Q: What does r²SCAN give for WRhIr2 (space group Amm2)?
A: The lightness (L*) is 82, the CIELAB a* (+ red, − green) is -1, the b* is -2 and the CIELAB chroma is 2.

Task: estimate the r²SCAN result for V2GaN (space group P63/mmc).
Answer: lightness (L*) 76, CIELAB a* (+ red, − green) -1, b* 2 and CIELAB chroma 2

Q: What does r²SCAN give for rhombohedral PdPtAu₂ (space group R3m, No. 160)?
A: The lightness (L*) is 84, the CIELAB a* (+ red, − green) is 0.00, the b* is 5 and the CIELAB chroma is 5.

Task: estimate the r²SCAN result for rhombohedral ScInO (space group R-3m, No. 166).
Answer: lightness (L*) 79, CIELAB a* (+ red, − green) 3, b* -5 and CIELAB chroma 6

Q: What does r²SCAN give for orthorhombic Zr₃Rh (space group Cmcm, No. 63)?
A: The lightness (L*) is 81, the CIELAB a* (+ red, − green) is 0.00, the b* is 3 and the CIELAB chroma is 3.

Task: estimate the r²SCAN result for AgIn (space group P21/m).
Answer: lightness (L*) 91, CIELAB a* (+ red, − green) 1, b* -2 and CIELAB chroma 2

Q: What does r2SCAN+rVV10 give for LaYGeS (space group R3m)?
A: The lightness (L*) is 64, the CIELAB a* (+ red, − green) is 1, the b* is 1 and the CIELAB chroma is 2.

Q: What does r²SCAN give for Cu3NbO4 (space group I-42m)?
A: The lightness (L*) is 65, the CIELAB a* (+ red, − green) is -3, the b* is -8 and the CIELAB chroma is 9.

Task: estimate the r²SCAN result for Y3Sc4Ir4 (space group Immm).
Answer: lightness (L*) 73, CIELAB a* (+ red, − green) 3, b* 1 and CIELAB chroma 3

Task: estimate the r²SCAN result for La4YS5 (space group I4/m).
Answer: lightness (L*) 68, CIELAB a* (+ red, − green) 23, b* 20 and CIELAB chroma 30

Q: What does r²SCAN give for BaCa2Pt9 (space group R-3m)?
A: The lightness (L*) is 83, the CIELAB a* (+ red, − green) is -2, the b* is 7 and the CIELAB chroma is 7.

Task: estimate the r²SCAN result for orthorhombic YAm₂O₆ (space group Immm, No. 71).
Answer: lightness (L*) 41, CIELAB a* (+ red, − green) 10, b* -7 and CIELAB chroma 12